Calculated properties

| compound | symmetry | theory | remark | result |
|---|---|---|---|---|
| Cu4Ga2N | #141 | PET-MAD-S 1.6 (machine-learned potential) | doubtful: it relaxed to a cell whose proportions differ from the given one's by over 8% | cell volume V 347.7 Å³; number of formula units Z 4; volume per atom 12.42 Å³ |
| W2CuSn | F-43m | r2SCAN | - | unit cell volume (16 atoms) 257.1 Å³ |
| PNSe | #145 | r2SCAN+D4 | - | volume of the conventional unit cell 164.9 Å³; number of formula units Z 3 |
| IrCuCdGa | #119 | PET-MAD-S 1.6 (machine-learned potential) | - | cell volume 119.0 Å³; number of atoms in the cell 8 |
| MgP8Te | #11 | r2SCAN+rVV10 | - | unit cell volume (Z = 6) 1390 Å³ |
| Ag2CdGeS4 | #31 | PET-OMAD-S+D3(BJ) (machine-learned potential) | - | volume of the conventional unit cell 344.2 Å³; number of formula units Z 2 |
| ZrNb2TiSi4 | #25 | PET-OMAD-S (machine-learned potential) | - | conventional cell volume 126.1 Å³; number of atoms in the cell 8; volume per atom 15.77 Å³ |
| La3Sc | Pm-3m | MACE-MPA-0 (machine-learned potential) | - | unit cell volume 135.4 Å³; number of atoms in the cell 4 |
| Cs2NaPO4 | #11 | r2SCAN | - | unit cell volume (Z = 2) 289.3 Å³ |
| NiAs-type RhTe | - | r2SCAN | - | cell volume V (Z = 2) 79.92 Å³ |
| TiSn2S2TeSe3 | #8 | r2SCAN+D3(BJ) | - | volume of the unit cell (Z = 2) 455.3 Å³; volume per atom 25.29 Å³ |
| Hf2ZrTiO8 | #21 | PET-OMAD-S (machine-learned potential) | - | unit cell volume 318.5 Å³; number of atoms in the cell 24; volume per atom 13.27 Å³ |
| Sc6Bi2SbTe3 | #12 | r2SCAN | - | unit cell volume 626.4 Å³; number of atoms in the cell 24; volume per atom 26.10 Å³ |
| In2TeSe | #186 | HSE06 | - | unit cell volume 282.3 Å³; number of atoms in the cell 8 |
| TiPdGe | Pnma | r2SCAN | - | unit cell volume (Z = 4) 186.0 Å³; volume per atom 15.50 Å³ |
| BaCdZnP2 | P3m1 | r2SCAN+rVV10 | - | volume of the conventional unit cell (5 atoms) 118.7 Å³ |